{"formula": "Ac₂ZnIn", "sg": "Fm3̄m", "xc": "r2SCAN meta-GGA", "remark": "the magnetic order is undecided", "largest atomic moment [μB]": 0.08, "magnetisation [T]": 0.04, "size of the spin polarisation at Fermi level [%]": 1, "lead of parallel spins over the best other order [meV per magnetic atom]": 1}
{"formula": "Y2Mn2Te5", "sg": "C2/m", "xc": "r2SCAN+rVV10", "largest atomic moment [μB]": 4.32, "magnetisation [T]": 0.00, "lead of parallel spins over the best other order [meV per magnetic atom]": -61}
{"formula": "Mn2Fe3Ga3", "sg": "Pmmm", "xc": "r2SCAN meta-GGA", "largest atomic moment [μB]": 3.15, "magnetisation [T]": 1.518, "size of the spin polarisation at Fermi level [%]": 21, "lead of parallel spins over the best other order [meV per magnetic atom]": 29}
{"formula": "CsFeMoO₅", "sg": "Cmc2₁", "xc": "r2SCAN meta-GGA", "largest atomic moment [μB]": 3.49, "magnetisation [T]": 0.00, "lead of parallel spins over the best other order [meV per magnetic atom]": -334.1}
{"formula": "KBaFeRu₃As₄", "sg": "Pmm2", "xc": "r2SCAN meta-GGA", "largest atomic moment [μB]": 2.59, "magnetisation [T]": 0.00, "size of the spin polarisation at Fermi level [%]": 0.00, "lead of parallel spins over the best other order [meV per magnetic atom]": -145}
{"formula": "BaW₂O₆", "sg": "C2/m", "xc": "r2SCAN+U", "remark": "the magnetic order is undecided", "largest atomic moment [μB]": 0.45, "magnetisation [T]": 0.17, "lead of parallel spins over the best other order [meV per magnetic atom]": 0.0}
{"formula": "β-FeMoO4", "sg": "C2/m", "xc": "r2SCAN+U", "largest atomic moment [μB]": 3.46, "magnetisation [T]": 0.00, "lead of parallel spins over the best other order [meV per magnetic atom]": -1}
{"formula": "CuPtO2", "sg": "Pmmm", "xc": "r2SCAN+U", "largest atomic moment [μB]": 0.44, "magnetisation [T]": 0.16, "size of the spin polarisation at Fermi level [%]": 65}